Calculated properties

Compound & Space group & Theory & Result \\
\hline
CuZn$_2$GeSe$_4$ & I-42m, No. 121 & DFT (r2SCAN) & energy above hull 98 meV/atom; cohesive energy 3.08 eV/atom; states at Fermi level 0.46 per eV per atom; unenhanced Sommerfeld coefficient 8.72 mJ/(mol K²); density 5.20 g/cm³ \\
Zr-Ag-Pb compound Zr$_5$AgPb$_3$ & P6$_3$/mcm, No. 193 & DFT (r2SCAN) & energy above hull 0.0 meV/atom; cohesive energy 4.76 eV/atom; states at Fermi level 0.82 per eV per atom; unenhanced Sommerfeld coefficient 17.46 mJ/(mol K²); density 9.75 g/cm³; formation energy with spin-orbit coupling -0.355 eV/atom \\
titanium chromium arsenide TiCrAs & P-62m, No. 189 & DFT (r2SCAN) & energy above hull 82 meV/atom; cohesive energy 4.31 eV/atom; states at Fermi level 0.68 per eV per atom; unenhanced Sommerfeld coefficient 4.83 mJ/(mol K²); density 6.48 g/cm³ \\
La-Zn-In-Al compound La$_2$Zn$_3$InAl$_4$ & P-4m2, No. 115 & DFT (r2SCAN) & energy above hull 24 meV/atom; cohesive energy 3.38 eV/atom; states at Fermi level 0.24 per eV per atom; unenhanced Sommerfeld coefficient 5.6 mJ/(mol K²); density 5.57 g/cm³ \\
RbTlPSe$_4$ & P2$_1$/m, No. 11 & r²SCAN+rVV10 & energy above hull 97 meV/atom; cohesive energy 3.00 eV/atom; states at Fermi level 0.56 per eV per atom; unenhanced Sommerfeld coefficient 9.24 mJ/(mol K²); density 5.06 g/cm³; formation energy with spin-orbit coupling -0.476 eV/atom \\
cobalt germanide Co$_6$Ge$_5$ & C2/m, No. 12 & DFT (r2SCAN) & energy above hull 83 meV/atom; cohesive energy 4.35 eV/atom; states at Fermi level 0.43 per eV per atom; unenhanced Sommerfeld coefficient 11.2 mJ/(mol K²); density 8.81 g/cm³ \\
Y2RuAuGa4 & Amm2 & DFT (r2SCAN) & energy above hull 79 meV/atom; cohesive energy 4.33 eV/atom; states at Fermi level 0.55 per eV per atom; unenhanced Sommerfeld coefficient 10.32 mJ/(mol K²); density 8.39 g/cm³; formation energy with spin-orbit coupling -0.679 eV/atom \\
SrAu5Si2Bi & P4/mmm & DFT (r2SCAN) & energy above hull 112 meV/atom; cohesive energy 3.62 eV/atom; states at Fermi level 0.36 per eV per atom; unenhanced Sommerfeld coefficient 7.65 mJ/(mol K²); density 10.35 g/cm³; formation energy with spin-orbit coupling -0.223 eV/atom \\
niobium nickel arsenide Nb$_4$NiAs & P4/mcc, No. 124 & DFT (r2SCAN) & energy above hull 82 meV/atom; cohesive energy 5.87 eV/atom; states at Fermi level 0.75 per eV per atom; unenhanced Sommerfeld coefficient 10.62 mJ/(mol K²); density 8.57 g/cm³ \\
W-Mo compound WMo$_2$ & P-1, No. 2 & DFT (r2SCAN) & energy above hull 5 meV/atom; cohesive energy 6.41 eV/atom; states at Fermi level 0.48 per eV per atom; unenhanced Sommerfeld coefficient 3.39 mJ/(mol K²); density 13.22 g/cm³; formation energy with spin-orbit coupling 0.007 eV/atom \\
Y-Zn-Ga compound YZn$_3$Ga & I4mm, No. 107 & DFT (r2SCAN) & energy above hull 6 meV/atom; cohesive energy 2.74 eV/atom; states at Fermi level 0.33 per eV per atom; unenhanced Sommerfeld coefficient 3.85 mJ/(mol K²); density 6.63 g/cm³ \\
ZnGe$_{14}$Si$_{17}$ & Pm, No. 6 & DFT (r2SCAN) & energy above hull 52 meV/atom; cohesive energy 4.17 eV/atom; states at Fermi level 0.13 per eV per atom; unenhanced Sommerfeld coefficient 9.9 mJ/(mol K²); density 3.80 g/cm³ \\
Pd-Au-Ga compound Pd$_2$Au$_6$Ga & P-1, No. 2 & DFT (r2SCAN) & energy above hull 85 meV/atom; cohesive energy 3.64 eV/atom; states at Fermi level 0.34 per eV per atom; unenhanced Sommerfeld coefficient 7.11 mJ/(mol K²); density 16.12 g/cm³; formation energy with spin-orbit coupling -0.134 eV/atom \\
LaAgZnGe2 & I-4m2 & DFT (r2SCAN) & energy above hull 23 meV/atom; cohesive energy 3.71 eV/atom; states at Fermi level 0.48 per eV per atom; unenhanced Sommerfeld coefficient 5.60 mJ/(mol K²); density 7.44 g/cm³ \\
calcium nickel silicide CaNi$_6$Si$_4$ & P-6m2, No. 187 & DFT (r2SCAN) & energy above hull 3 meV/atom; cohesive energy 5.01 eV/atom; states at Fermi level 0.45 per eV per atom; unenhanced Sommerfeld coefficient 11.6 mJ/(mol K²); density 6.11 g/cm³ \\
Mn-Pt-Zn compound MnPt$_2$Zn$_2$ & Cmmm, No. 65 & DFT (r2SCAN) & energy above hull 77 meV/atom; cohesive energy 4.04 eV/atom; states at Fermi level 0.30 per eV per atom; unenhanced Sommerfeld coefficient 3.55 mJ/(mol K²); density 13.27 g/cm³; formation energy with spin-orbit coupling -0.511 eV/atom \\
copper gallium sulfide CuGa$_2$S$_4$ & P-42m, No. 111 & DFT (r2SCAN) & energy above hull 65 meV/atom; cohesive energy 3.69 eV/atom; states at Fermi level 0.47 per eV per atom; unenhanced Sommerfeld coefficient 7.70 mJ/(mol K²); density 3.88 g/cm³ \\
U3PuN4 & Cmmm & DFT (r2SCAN) & energy above hull 8 meV/atom; cohesive energy 6.38 eV/atom; states at Fermi level 0.64 per eV per atom; unenhanced Sommerfeld coefficient 12.00 mJ/(mol K²); density 14.14 g/cm³; formation energy with spin-orbit coupling -1.577 eV/atom \\
scandium manganese indium germanide Sc$_3$MnIn$_3$Ge$_2$ & P-62m, No. 189 & DFT (r2SCAN) & energy above hull 120 meV/atom; cohesive energy 3.85 eV/atom; states at Fermi level 0.45 per eV per atom; unenhanced Sommerfeld coefficient 9.45 mJ/(mol K²); density 6.24 g/cm³ \\
Zn-Al compound Zn$_{16}$Al$_{13}$ & I-43m, No. 217 & DFT (r2SCAN) & energy above hull 103 meV/atom; cohesive energy 2.32 eV/atom; states at Fermi level 0.26 per eV per atom; unenhanced Sommerfeld coefficient 17.4 mJ/(mol K²); density 5.06 g/cm³ \\
YPd6Si4 & P-6m2 & DFT (r2SCAN) & energy above hull 14 meV/atom; cohesive energy 5.11 eV/atom; states at Fermi level 0.37 per eV per atom; unenhanced Sommerfeld coefficient 9.7 mJ/(mol K²); density 8.29 g/cm³ \\
Sc-Ag-Zn compound Sc$_3$Ag$_2$Zn$_3$ & P-62m, No. 189 & DFT (r2SCAN) & energy above hull 150 meV/atom; cohesive energy 2.99 eV/atom; states at Fermi level 0.75 per eV per atom; unenhanced Sommerfeld coefficient 14.16 mJ/(mol K²); density 5.99 g/cm³ \\
Na-Mg-Pd compound NaMg$_4$Pd$_5$ & P4/mmm, No. 123 & DFT (r2SCAN) & energy above hull 19 meV/atom; cohesive energy 3.44 eV/atom; states at Fermi level 0.26 per eV per atom; unenhanced Sommerfeld coefficient 6.1 mJ/(mol K²); density 6.66 g/cm³ \\
Y3IrPt2In3 & P-62m & DFT (r2SCAN) & energy above hull 0.0 meV/atom; cohesive energy 5.25 eV/atom; states at Fermi level 0.74 per eV per atom; unenhanced Sommerfeld coefficient 15.66 mJ/(mol K²); density 10.19 g/cm³; formation energy with spin-orbit coupling -1.012 eV/atom \\
Ni-Pt-Ga compound NiPtGa$_2$ & C2/m, No. 12 & DFT (r2SCAN) & energy above hull 110 meV/atom; cohesive energy 4.45 eV/atom; states at Fermi level 0.40 per eV per atom; unenhanced Sommerfeld coefficient 3.80 mJ/(mol K²); density 11.02 g/cm³; formation energy with spin-orbit coupling -0.429 eV/atom \\
lutetium tantalum boride LuTaB$_4$ & Immm, No. 71 & DFT (r2SCAN) & energy above hull 23 meV/atom; cohesive energy 7.02 eV/atom; states at Fermi level 0.12 per eV per atom; unenhanced Sommerfeld coefficient 1.68 mJ/(mol K²); density 11.24 g/cm³; formation energy with spin-orbit coupling -0.845 eV/atom \\
Ba12Sb5P2 & C2/m & r²SCAN+rVV10 & energy above hull 101 meV/atom; cohesive energy 3.65 eV/atom; states at Fermi level 0.17 per eV per atom; unenhanced Sommerfeld coefficient 7.8 mJ/(mol K²); density 4.26 g/cm³; formation energy with spin-orbit coupling -1.136 eV/atom \\
calcium gold gallium germanide Ca$_2$Au$_3$Ga$_4$Ge & P-4m2, No. 115 & DFT (r2SCAN) & energy above hull 23 meV/atom; cohesive energy 3.51 eV/atom; states at Fermi level 0.36 per eV per atom; unenhanced Sommerfeld coefficient 8.5 mJ/(mol K²); density 8.43 g/cm³; formation energy with spin-orbit coupling -0.565 eV/atom \\
Sc$_4$C$_2$BiAs & P-6m2, No. 187 & DFT (r2SCAN) & energy above hull 47 meV/atom; cohesive energy 5.45 eV/atom; states at Fermi level 0.26 per eV per atom; unenhanced Sommerfeld coefficient 4.88 mJ/(mol K²); density 5.73 g/cm³; formation energy with spin-orbit coupling -0.885 eV/atom \\
La-Rh-In-Sn compound La$_2$Rh$_4$InSn$_3$ & P-4m2, No. 115 & DFT (r2SCAN) & energy above hull 7 meV/atom; cohesive energy 4.96 eV/atom; states at Fermi level 0.68 per eV per atom; unenhanced Sommerfeld coefficient 16.1 mJ/(mol K²); density 8.82 g/cm³; formation energy with spin-orbit coupling -0.784 eV/atom \\
Zr-Rh-Pd compound Zr$_4$RhPd$_3$ & Pm, No. 6 & DFT (r2SCAN) & energy above hull 1 meV/atom; cohesive energy 5.79 eV/atom; states at Fermi level 0.69 per eV per atom; unenhanced Sommerfeld coefficient 13.12 mJ/(mol K²); density 8.70 g/cm³ \\
Zn-Ga compound Zn$_7$Ga$_5$ & C2/m, No. 12 & DFT (r2SCAN) & energy above hull 94 meV/atom; cohesive energy 1.95 eV/atom; states at Fermi level 0.27 per eV per atom; unenhanced Sommerfeld coefficient 7.7 mJ/(mol K²); density 7.03 g/cm³ \\